First-principles data

[r²SCAN] Sc3Co8Ni12P6 [Fm-3m, #225]: magnetic moment = 5.02 μB/formula unit